At the r2SCAN+U level, BrCl₄NaU (C2/m, No. 12) shows an unsigned on-site spin magnetic moment (U, w/ SOC) of 1.76 μ_B and a total spin magnetic moment with spin-orbit coupling of 1.91 μB per formula unit.
According to r2SCAN+U+rVV10, I₈Mg₃V (R-3m, No. 166) has an unsigned on-site spin magnetic moment (V, w/ SOC) of 2.70 μ_B.
According to DFT (r2SCAN), Fe₅V₄W (P4/mmm, No. 123) has an unsigned on-site spin magnetic moment (Fe, w/ SOC) of 2.44 μ_B and a total spin magnetic moment with spin-orbit coupling of 5.50 μB per formula unit.
According to r2SCAN+U, CoO₂₄P₆Sn₂V₃ (P1, No. 1) has an unsigned on-site spin magnetic moment (Co, w/ SOC) of 2.60 μ_B, an unsigned on-site spin magnetic moment (V, w/ SOC) of 0.81 μ_B and a total spin magnetic moment with spin-orbit coupling of 6.00 μB per formula unit.